Simulation summary

r²SCAN+rVV10 gives CuGaSnSe4 (copper gallium tin selenide) (I-4) a bulk modulus B0 of 43 GPa.
r²SCAN+rVV10 gives KTaCl6 (potassium tantalum chloride) (C2/c) a bulk modulus B0 of 17 GPa.
PET-MAD-S 1.6 (machine-learned potential) predicts that ZnCuAl (Ama2) (remark: doubtful: it relaxed to a cell whose proportions differ from the given one's by over 8%) has a bulk modulus B0 of 102 GPa.
HSE06 hybrid DFT predicts that Rh7Cd intermetallic (Fm-3m) has a bulk modulus B0 of 252 GPa.
optB86b-vdW gives Rh (Fm-3m) a bulk modulus B0 of 278 GPa. Experiment gives it a bulk modulus of 282 GPa (298 K).
EAM (force field) gives Co5Al3 intermetallic (P3m1) (remark: doubtful: it relaxed to a cell whose proportions differ from the given one's by over 8%) a bulk modulus B0 of 106 GPa.
r2SCAN meta-GGA gives SrAgAu2Al2 intermetallic (P-3m1) a bulk modulus B0 of 75 GPa.
r2SCAN meta-GGA predicts that Y3CS2 (C2/m) has a bulk modulus B0 of 105 GPa.